monoclinic KHf<sub>2</sub>SbS<sub>6</sub> (C2/m, #12), temperature: 600, bands: hse06, carriers: electrons, doping: 21 by perturbation theory (r2SCAN) → electronic contribution to the dielectric constant as entered in AMSET 6.1